Calculated properties

1. K3Ce2PaTe6 in C2/m, No. 12: r2SCAN+rVV10 Ce-5d N(EF) per eV per Ce atom 0.48, Ce-4f N(EF) per eV per Ce atom 1.65, Pa-6d N(EF) per eV per Pa atom 0.54, Pa-5f N(EF) per eV per Pa atom 2.34, Te-5s N(EF) per eV per Te atom 0.003, Te-5p N(EF) per eV per Te atom 0.035
2. Sr2Ir2O7 in Imma, No. 74: DFT-r2SCAN Sr-4d N(EF) per eV per Sr atom 0.034, Ir-5d N(EF) per eV per Ir atom 1.14, O-2p N(EF) per eV per O atom 0.27